First-principles data

DFT (r2SCAN) predicts that MnCu2 (C2/m) has an enthalpy of formation of -0.03 eV/atom.
DFT (LDA) predicts that PbGeAs2 (I-42d) has an enthalpy of formation of 0.13 eV/atom.
DFT (r2SCAN) gives HoTe2 (Pnnm) an enthalpy of formation of -1.34 eV/atom.
DFT (r2SCAN) predicts that Zr3CuZn2 (P4/mmm) has an enthalpy of formation of -0.24 eV/atom.
MACE-MPA-0 (machine-learned potential) gives BaZrTiO5 (C2/c) an enthalpy of formation of -3.34 eV/atom.
DFT (r2SCAN) predicts that ThOs2P2 (Pnma) has an enthalpy of formation of -0.90 eV/atom.
r²SCAN+U gives Na2CuO2 (Immm) an enthalpy of formation of -1.27 eV/atom.
DFT (LDA) gives RbMgAgTe2 (I-4m2) an enthalpy of formation of -0.78 eV/atom.
r²SCAN+rVV10 predicts that Cs3HgCl5 (I4/mcm) has an enthalpy of formation of -1.87 eV/atom.
r²SCAN-L gives zinc-blende BP an enthalpy of formation of -0.46 eV/atom. In the lab, BP (F-43m) shows a formation enthalpy of -27.6 kcal/mol (cubic, 298 K).
DFT (PBEsol) predicts that LaCuOTe (P4/nmm) has an enthalpy of formation of -1.92 eV/atom.
DFT (r2SCAN) predicts that ScPtCuZn (F-43m) has an enthalpy of formation of -0.67 eV/atom.